Computed values

crystal	space group	system	theory	remark	result
Ga4Sb3As	I-42m	(101) surface, ending in half a plane of As over Ga, from the bulk band edges	HSE06 hybrid DFT	-	surface electron affinity 3.9 eV
SrCaCo(PO4)2	P-1	-	r2SCAN+U	-	energy above the convex hull 18 meV per atom; mass per unit volume 3.81 g cm⁻³
non-crystalline Al2O3–MgO–Y2O3 (56.5 mol% Al2O3, 38.7 mol% MgO, 4.8 mol% Y2O3)	-	-	r2SCAN+rVV10	a learned potential made the glass; this method failed its lab check; its conductivities tend to be low	κ_AF(100 K) 0.544 W m-1 K-1; κ_AF(150 K) 0.852 W m-1 K-1; κ_AF(200 K) 1.08 W m-1 K-1; κ_AF(250 K) 1.25 W m-1 K-1; κ_AF(400 K) 1.53 W m-1 K-1; κ_AF(500 K) 1.62 W m-1 K-1
mullite-type NdMn2O5	-	-	r2SCAN+U	-	vibrational contribution to the free energy at 50 K 71 meV per atom; vibrational contribution to the free energy at 100 K 70 meV per atom; vibrational contribution to the free energy at 200 K 63 meV per atom; vibrational contribution to the free energy at 298 K 49 meV per atom; vibrational contribution to the free energy at 600 K -29 meV per atom; vibrational contribution to the free energy at 1000 K -187 meV per atom
ZrVO4	P2_1/c	-	r2SCAN+U	-	elastic modulus c46 -45.9 GPa
Cu2CdSnS4	Pmn2_1	substitutional Dy on the Cd site	r2SCAN with HSE06 band edges	4f levels left out	(+/0) defect level above the top of the valence band 1.12 eV; (+/0) defect level below the bottom of the conduction band 0.01 eV
Ti6IrGa	Pm-3	-	r2SCAN meta-GGA	-	max. atomic moment 0.45 μ_B; net magnetization 0.34 T; magnitude of the spin polarization at the Fermi level 13 %; magnetic energy difference ΔE = E_other − E_FM (lowest-energy other order) 7 meV per magnetic atom
Rb3TlCu2Nb2O2Te6	P21	-	HSEsol	-	calculated smallest direct band-gap energy E_g,dir 2.10 eV; calculated energy gap including spin-orbit interaction 1.94 eV; mass per unit volume 5.00 g cm⁻³; E_compound − E_competing phases 53 meV per atom
Bi2GeO5	Cmc21	N on O's site, site 4a at 0 0.42 0.77	r2SCAN with HSE06 band edges	-	zero-phonon line for electron capture in charge state 0 2.46 eV; Franck–Condon shift for electron capture at charge 0 0.66 eV; ⟨ħω⟩ (e⁻ capture, initial q = 0) 62 meV; lower bound on the Huang–Rhys factor S for electron capture in charge state 0 10.7; classical NMP barrier (e⁻ capture, initial charge state 0) 1.22 eV; free-to-bound emission peak (radiative electron capture, initial q = 0) 1.80 eV
MgCuGa	Pnma	-	r2SCAN meta-GGA	-	magnitude of C_Q(Cu) 15.8 MHz; highest nuclear quadrupole resonance frequency of copper 8.29 MHz; principal component of the electric field gradient at the gallium site -4.15 ×10²¹ V/m²; η_Q(Ga) 0.25; magnitude of C_Q(Ga) 17.2 MHz; highest nuclear quadrupole resonance frequency of gallium 8.67 MHz
BaPtAu11	C2/m	-	r2SCAN meta-GGA	-	average volume of barium atoms by Bader partitioning 23.2 Å^3; average volume of platinum atoms by Bader partitioning 18.1 Å^3; average volume of gold atoms by Bader partitioning 19.3 Å^3
Ba3SrHf4O12	Im-3m	-	r2SCAN meta-GGA	-	average volume per atom 14 Å³/atom
C6H5F3N2OS	Pnma	-	r2SCAN+rVV10	-	magnitude of C_Q(S) 34.7 MHz; highest nuclear quadrupole resonance frequency of sulfur 19.7 MHz
Sc5Au4Al	P4/mmm	-	r2SCAN meta-GGA	-	principal component of the electric field gradient at the aluminum site -0.36 ×10²¹ V/m²; η_Q(Al) 0.00; magnitude of C_Q(Al) 1.26 MHz; highest nuclear quadrupole resonance frequency of aluminum 0.379 MHz
ZrFe10Si2	Immm	-	r2SCAN meta-GGA	-	Zr 4d partial density of states at the Fermi level per eV per Zr atom 0.48; Fe 3d partial density of states at the Fermi level per eV per Fe atom 0.49; Si 3p partial density of states at the Fermi level per eV per Si atom 0.27
Hg4Se3S	Pmn21	-	r2SCAN+rVV10	-	NN Hg–S separation 2.55 Å; NN Hg–Se separation 2.65 Å